DFT results

DFT-PBEsol gives beta-tin nitride a unit cell volume of 232.1 Å³ and a number of atoms in the cell of 14.

WC predicts that hexagonal lanthana has a volume of the unit cell of 80.46 Å³ and a number of atoms in the cell of 5.

PET-OMat-S (machine-learned potential) predicts that Pb6OTe5 (C2/m) has a unit cell volume of 808.2 Å³ and a number of formula units Z of 2.

DFT (r2SCAN) predicts that TiRu7 (Fm-3m) has a conventional cell volume of 439.9 Å³, a number of atoms in the cell of 32 and a volume per atom of 13.75 Å³.